{"formula": "TiHf3N4Br4", "sg": "#6", "xc": "HSE06+D3(BJ)", "conventional cell volume [Å³]": 206.3, "number of atoms in the cell": 12}
{"formula": "CuO", "sg": "P42/mmc", "xc": "PET-OMAD-S (machine-learned potential)", "conventional cell volume [Å³]": 42.69, "number of formula units Z": 2}
{"formula": "C6H18Cl4N2Pd", "sg": "#2", "xc": "r2SCAN+rVV10", "conventional cell volume [Å³]": 615.7, "number of atoms in the cell": 62}
{"formula": "barium calcium selenide (Ba3CaSe4)", "sg": "#65", "xc": "HSE", "conventional cell volume [Å³]": 542.4, "number of formula units Z": 2}
{"formula": "SrAg3", "sg": "R-3m", "xc": "PET-OMat-S (machine-learned potential)", "conventional cell volume (hexagonal axes) [Å³]": 307.2, "number of atoms in the cell": 12}
{"formula": "In4N3P", "sg": "#6", "xc": "r2SCAN+SOC", "conventional cell volume (8 atoms) [Å³]": 142.2}
{"formula": "Bi2PrO4I", "sg": "#123", "xc": "SevenNet-l3i5 (machine-learned potential)", "conventional cell volume [Å³]": 159.1, "number of atoms in the cell": 8, "volume per atom [Å³]": 19.89}
{"formula": "Bi3Li3Se2S4", "sg": "#12", "xc": "r2SCAN+rVV10", "conventional cell volume (24 atoms) [Å³]": 531.8}
{"formula": "molybdenum gallium carbide (Mo2GaC)", "sg": "#160", "xc": "PET-OMAD-S (machine-learned potential)", "conventional cell volume (hexagonal axes) [Å³]": 154.9, "number of formula units Z": 3}
{"formula": "lithium gallium sulfide (LiGaS2)", "sg": "#122", "xc": "rSCAN", "conventional cell volume (Z = 4) [Å³]": 318.1, "volume per atom [Å³]": 19.88}
{"formula": "4H-tin(IV) sulfide", "xc": "LDA", "conventional cell volume [Å³]": 130.2, "number of atoms in the cell": 6}
{"formula": "TlYOSe", "sg": "#25", "xc": "GGA-PBE", "conventional cell volume [Å³]": 118.2, "number of atoms in the cell": 4, "volume per atom [Å³]": 29.54}
{"formula": "NaSbTeO6", "sg": "#163", "xc": "r²SCAN", "conventional cell volume (18 atoms) [Å³]": 241.7}
{"formula": "silver zinc aluminum sulfide (AgZn2AlS4)", "sg": "#121", "xc": "r2SCAN+D4", "conventional cell volume [Å³]": 322.3, "number of atoms in the cell": 16}
{"formula": "platinum germanide (Pt2Ge)", "sg": "#194", "xc": "r²SCAN", "conventional cell volume (Z = 2) [Å³]": 94.12}
{"formula": "rubidium indium plutonium bromide (RbInPu2Br8)", "sg": "#10", "xc": "r2SCAN+rVV10", "conventional cell volume [Å³]": 456.1, "number of atoms in the cell": 12, "volume per atom [Å³]": 38.01}
{"formula": "AgBi3O4Br2", "sg": "Amm2", "xc": "GGA-PBEsol", "conventional cell volume [Å³]": 377.2, "number of atoms in the cell": 20}
{"formula": "Ge2SiN4", "sg": "#160", "xc": "PET-OMat-S (machine-learned potential)", "conventional cell volume (hexagonal axes, Z = 6) [Å³]": 403.2}
{"formula": "CsCl-type MgRh", "sg": "Pm-3m", "xc": "r²SCAN", "conventional cell volume [Å³]": 29.52, "number of atoms in the cell": 2}
{"formula": "barium tin oxide (BaSn2O3)", "sg": "#15", "xc": "BEEF-vdW", "conventional cell volume (24 atoms) [Å³]": 529.4, "volume per atom [Å³]": 22.06}
{"formula": "In2TeSe", "sg": "R3m", "xc": "vdW-DF-C09", "conventional cell volume (hexagonal axes, 12 atoms) [Å³]": 393.2, "volume per atom [Å³]": 32.77}
{"formula": "TiTaW6 intermetallic", "sg": "#38", "xc": "HSE", "conventional cell volume (Z = 2) [Å³]": 255.5}
{"formula": "Eu2H3S3Cl", "sg": "#6", "xc": "r2SCAN+rVV10", "conventional cell volume (Z = 1) [Å³]": 185.0}
{"formula": "TmCuAgIn intermetallic", "sg": "#216", "xc": "r²SCAN", "conventional cell volume [Å³]": 302.2, "number of atoms in the cell": 16, "volume per atom [Å³]": 18.89}